formula, symmetry, functional, result
Cd4S2SeTe, "I-4, tetragonal", optB88-vdW, unit-cell volume 464.6 Å³; number of formula units Z 2
Nd2Sc13Hf15N30, C2/m, r2SCAN, volume of the unit cell 1417 Å³; number of formula units Z 2
InSeO3F, "P21/m, monoclinic", r²SCAN+rVV10, conventional cell volume 177.7 Å³; number of atoms in the cell 12; volume per atom 14.81 Å³
RbKTl2Cu4Te4, C2/m, PBEsol, unit cell volume 664.2 Å³; number of formula units Z 2
CaFeSi2O6, "C2/c, monoclinic", r2SCAN, cell volume V (40 atoms) 448.4 Å³
AcTaSiO6, "P312, trigonal", r2SCAN, cell volume V (9 atoms) 118.7 Å³
Hg2ZnS3, "P3m1, trigonal", Stillinger-Weber (force field), cell volume 139.2 Å³; number of formula units Z 1
LaNiBN, "P4/nmm, tetragonal", r2SCAN, volume of the unit cell 103.8 Å³; number of atoms in the cell 8